Computed values

Crystal	Symmetry	Theory	Result
K6IBr5	C2/m, #12	r2SCAN+rVV10	unit cell volume (Z = 2) 870.7 Å³; volume per atom 36.28 Å³
intermetallic Ra2CuZn	R3m, #160	DFT (r2SCAN)	unit cell volume (hexagonal axes, Z = 3) 485.2 Å³
stannic oxide	R32, #155	rigid-ion Morse (force field)	unit cell volume (hexagonal axes) 783.7 Å³; number of atoms in the cell 27
intermetallic Fe3Pd3Pt2	Pmmm, #47	SevenNet-0 (machine-learned potential)	unit cell volume 113.4 Å³; number of atoms in the cell 8
lutetium magnesium gold oxide (LuMg2AuO4)	P-3m1, #164	HSEsol	unit cell volume 106.6 Å³; number of atoms in the cell 8
ordered Mg0.75Cd0.25Ge2	R-3m, #166	MACE-MPA-0 (machine-learned potential)	unit cell volume (hexagonal axes) 777.0 Å³; number of atoms in the cell 36
hafnium germanide (Hf2Ge)	I4/mcm, #140	DFT (r2SCAN)	unit cell volume 230.3 Å³; number of formula units Z 4
Zr2CSi	R-3m, #166	DFT (PBEsol)	unit cell volume (hexagonal axes, 12 atoms) 189.2 Å³